Simulation summary

Task: estimate the CHGNet 0.3.0+D3(BJ) (machine-learned potential) result for Sb$_2$S$_2$Se (R$\bar{3}$m).
Answer: unit-cell volume (hexagonal axes, Z = 3) 351.2 Å³

Q: What does PET-OMat-S+D3(BJ) (machine-learned potential) give for AuBiCl$_4$ (C2/m)?
A: The unit-cell volume is 349.8 Å³, the number of atoms in the cell is 12 and the volume per atom is 29.15 Å³.

Task: estimate the r2SCAN result for Zn$_2$SnTe$_3$Se (Cm).
Answer: unit-cell volume 428.7 Å³ and number of formula units Z 2

Q: What does HSEsol+SOC give for KZrO3 (C2/m)?
A: The unit-cell volume is 281.7 Å³, the number of atoms in the cell is 20 and the volume per atom is 14.09 Å³.

Task: estimate the MACE-MPA-0 (machine-learned potential) result for CaPdGe (P21/c).
Answer: unit-cell volume (Z = 4) 250.9 Å³ and volume per atom 20.91 Å³

Q: What does MACE-MPA-0 (machine-learned potential) give for Sr$_4$ScNbO$_8$ (C2/m)?
A: The unit-cell volume is 424.5 Å³ and the number of formula units Z is 2.

Q: What does r2SCAN give for Cs$_2$SiGeH$_6$ (Pm)?
A: The unit-cell volume is 216.0 Å³ and the number of formula units Z is 1.

Q: What does PBEsol give for Ga$_2$B$_2$As$_2$PSb (P2)?
A: The unit-cell volume is 146.5 Å³ and the number of atoms in the cell is 8.

Task: estimate the CHGNet 0.3.0 (machine-learned potential) result for CoTe (cobalt monotelluride) (P6$_3$/mmc).
Answer: unit-cell volume 70.09 Å³ and number of formula units Z 2

Task: estimate the HSE06 result for Na$_2$TiCrS$_4$ (P2/m).
Answer: unit-cell volume 147.6 Å³ and number of atoms in the cell 8

Task: estimate the HSE06 result for CuAlSnTe$_4$ (I$\bar{4}$).
Answer: unit-cell volume (Z = 2) 445.4 Å³

Task: estimate the LDA result for In$_3$Al$_2$As$_2$P$_3$ (Imm2).
Answer: unit-cell volume 476.0 Å³, number of formula units Z 2 and volume per atom 23.80 Å³